Calculations on tetragonal CsHgF (space group P4/nmm) with r2SCAN yield a volume of the unit cell of 177.2 Å³ and a number of formula units Z of 2.

Calculations on orthorhombic Na2CdBr4 (space group Cmmm) with SCAN+rVV10 yield a volume of the unit cell (Z = 2) of 391.3 Å³ and a volume per atom of 27.95 Å³.

Calculations on rhombohedral ZrMoCN (space group R3m) with MACE-MPA-0 (machine-learned potential) yield a volume of the unit cell (hexagonal axes) of 135.9 Å³ and a number of atoms in the cell of 12.

Calculations on tetragonal Ta2W2Ir (space group I4/mmm) with PBEsol (remark: doubtful: it relaxed to a cell whose proportions differ from the given one's by over 8%) yield a volume of the unit cell (10 atoms) of 161.5 Å³.

Calculations on cubic Ba3BiO (space group Pm-3m) with r2SCAN+rVV10 yield a volume of the unit cell of 158.5 Å³ and a number of formula units Z of 1.

Calculations on tetragonal La2Fe2GeSi (space group P4mm) with r2SCAN yield a volume of the unit cell of 126.7 Å³ and a number of formula units Z of 1.

Calculations on MnP-type PtGe (space group Pnma) with r2SCAN yield a volume of the unit cell of 131.3 Å³ and a number of formula units Z of 4.

With PBEsol, we obtain for monoclinic HgGeSe (space group P21/m) a volume of the unit cell (Z = 2) of 139.6 Å³.